Calculations on GdLu₃S₆ (space group P2₁/m) with r2SCAN yield a unit cell volume of 444.0 Å³, a number of formula units Z of 2 and a volume per atom of 22.20 Å³.

With PBE, we obtain for B1 LuS a volume of the unit cell of 155.5 Å³ and a number of formula units Z of 4.

With PET-OMat-S (machine-learned potential), we obtain for NiWAs₂ (space group P6₃/mmc) a conventional cell volume (8 atoms) of 124.6 Å³ and a volume per atom of 15.57 Å³.

With rVV10, we obtain for Pt4S5Te3 (space group Pm) a cell volume of 262.4 Å³, a number of formula units Z of 1 and a volume per atom of 21.86 Å³.

With r2SCAN+U, we obtain for Ba₅Y₈Mn₄O₂₁ (space group I4/m) a unit cell volume (76 atoms) of 1107 Å³ and a volume per atom of 14.57 Å³.

With r2SCAN, we obtain for PdTeI (space group P4₂/mmc) a unit cell volume of 365.2 Å³, a number of atoms in the cell of 12 and a volume per atom of 30.43 Å³.

With MACE-MPA-0 (machine-learned potential), we obtain for ordered Ge₀.₇₅Sn₀.₂₅ (space group P-3m1) a unit cell volume (8 atoms) of 210.2 Å³.

With r2SCAN, we obtain for WTiSi₂C₄ (space group P3m1) a volume of the conventional unit cell (8 atoms) of 93.38 Å³ and a volume per atom of 11.67 Å³.

With LDA, we obtain for ordered Si₀.₅Sn₀.₂₅Ge₀.₂₅ (space group Cc) a unit cell volume (16 atoms) of 367.7 Å³.

With r2SCAN, we obtain for Sr₃RuSb₃ (space group C2/m) a unit cell volume (28 atoms) of 861.0 Å³.

Calculations on BaTa₂O₃(AsO₄)₂ (space group Cm) with r2SCAN yield a unit cell volume (32 atoms) of 496.0 Å³.

Calculations on PtPdSi₂ (space group Pmc2₁) with PBE yield a unit-cell volume (8 atoms) of 122.2 Å³.

With PBEsol, we obtain for Ti3C2As (space group P63/mmc) a unit cell volume of 142.6 Å³ and a number of atoms in the cell of 12.

With PET-OMat-S (machine-learned potential), we obtain for 27R-SiC (space group R3m) a conventional cell volume (hexagonal axes, Z = 27) of 566.5 Å³ and a volume per atom of 10.49 Å³.

Calculations on SnCN₂ (space group R-3m) with SevenNet-0 (machine-learned potential) yield a cell volume V (hexagonal axes) of 204.0 Å³, a number of atoms in the cell of 12 and a volume per atom of 17.00 Å³.

Calculations on ReNbS₄ (space group R3m) with rev-vdW-DF2 yield a unit cell volume (hexagonal axes, 18 atoms) of 323.4 Å³.

With PBEsol, we obtain for Ru₃Pd₃Al₄Ga₂ (space group C2/m) a conventional cell volume (24 atoms) of 328.0 Å³.

With HSE06, we obtain for MgHg2Be2S5 (space group Imm2) a volume of the unit cell (Z = 2) of 402.6 Å³ and a volume per atom of 20.13 Å³.

With r2SCANh, we obtain for Rb3NaLuTaO6 (space group C2) a unit cell volume (24 atoms) of 371.3 Å³.

Calculations on Sc2SiSe (space group I41/amd) with r2SCAN+rVV10 yield a volume of the conventional unit cell (Z = 4) of 325.8 Å³.

Calculations on MnCrSnCl₆ (space group Cc) with r2SCAN+U+rVV10 yield a conventional cell volume of 895.3 Å³ and a number of formula units Z of 4.

Calculations on Nb2VGe6 (space group C222) with r2SCAN yield a cell volume (18 atoms) of 281.9 Å³.

Calculations on W₃IrC₂ (space group P-6m2) with r2SCAN yield a unit cell volume of 71.94 Å³ and a number of formula units Z of 1.

Calculations on Ga₂B₂N₃Sb (space group R3m) with rev-vdW-DF2 yield a cell volume (hexagonal axes) of 279.0 Å³ and a number of formula units Z of 3.